Calculated properties

[vdW-DF3-opt2] Ge₃Si₅ in I4̄2m: formation energy = 0.02 eV/atom
[r²SCAN] SrLa₂Ga₄ in Immm: average interband dielectric loss factor ε″ over the 800–2500 nm band = 29
[DD-RSH-CAM] Ga₄AlSb₅ in R3m, point defect Mg_Al: charge-state transition level (-/0) referenced to the VBM = 0.02 eV, charge-state transition level (-/0) under the CBM = 1.05 eV
[HISS] CaCu₂SiS₄ in I4̄2m, lattice parameters set to SrCu₂SiS₄ values: computed band gap Eg = 3.12 eV
[TPSSh] Y₃Sc₂InN₆ in C2/m, +3.6% uniaxial deformation along [010]: computed band gap Eg = 1.31 eV
[r2SCANh, of the electrons alone, at long wavelengths] Cs₄NaLu₃Ta₂O₁₂ in P2₁2₁2: optical refractive index = 1.822, birefringence Δn = 0.100
[r²SCAN] V₇W₂Mo₂ in C2/m: magnetization M = 0.14 μ_B/atom
[r2SCAN+rVV10] amorphous In59Ga22Al19 oxide (remark: a learned potential made the glass): mass density = 5.876 g/cm³, Young's modulus E = 111.406 GPa, average cation coordination number = 5.121, mean bond distance = 2.042 Å, energy of formation ΔEf = -2.085 eV/atom
[r2SCAN+rVV10] K₂Ta₃Cl₉ in C2/m: electron effective mass along a direction 12° from [100] = 2.9 m₀, me* at 12° from the ab-plane normal = 3.0 m₀, b-axis electron effective mass = 5.3 m₀
[r2SCAN and r2SCAN+rVV10] Zn₂TeSe in P4̄m2 (remark: signs depend on the cell's orientation): Pockels tensor component r51 = -2.79 pm/V, Pockels tensor component r13 = -2.74 pm/V
[r2SCAN with HSE06 band edges] Al₂O₃ with a Ta₃Pb overlayer (remark: a learned potential made the glass; doubtful): Schottky barrier height for holes = 4.061 eV
[PBEsol] YZr2N3 in I4/mmm, (112) surface: electron work function = 2.08 eV